{"compound": "CaLaAl2Si2", "space_group": "P-3m1", "system": "Hf substituting for Ca, 1 in 4", "method": "HSE06", "substitution energy [eV]": 0.54}
{"compound": "Mg2VNi9", "space_group": "P4/mmm", "system": "Ti-for-vanadium substitution, substitution level 1/4", "method": "r2SCAN+rVV10", "remark": "doubtful: it includes the strain energy of another functional's geometry", "substitution energy [eV]": -0.76}
{"compound": "LiCu2TaSe4", "space_group": "P-42m", "system": "Cl-for-Se substitution, substitution level 1/16", "method": "MACE-MPA-0 (machine-learned potential)", "substitution energy [eV]": -0.33}
{"compound": "InGa3PAs3", "space_group": "P3m1", "system": "Se-for-P substitution, substitution level 1/4", "method": "HSE06", "remark": "doubtful", "substitution energy [eV]": 0.46}
{"compound": "MgIrGe", "space_group": "P4/nmm", "system": "Mn substituting for Ir, 1 in 8", "method": "r²SCAN", "substitution energy [eV]": 0.60}
{"compound": "Sn4SeTe3", "space_group": "P2/c", "system": "N-for-Se substitution, substitution level 1/4", "method": "LAK", "remark": "doubtful: it includes the strain energy of another functional's geometry", "substitution energy [eV]": 0.81}
{"compound": "YAl3C3", "space_group": "P6_3/mmc", "system": "Pb-for-Al substitution (3-fold site), substitution level 1/18", "method": "MS-PBEl", "remark": "doubtful: it includes the strain energy of another functional's geometry", "substitution energy [eV]": 4.65}
{"compound": "D022 TaPd3", "space_group": "I4/mmm", "system": "Zn-for-Pd substitution (site 1 of 2), substitution level 1/27", "method": "r2SCAN+SOC", "remark": "doubtful: it includes the strain energy of another functional's geometry", "substitution energy [eV]": 0.34}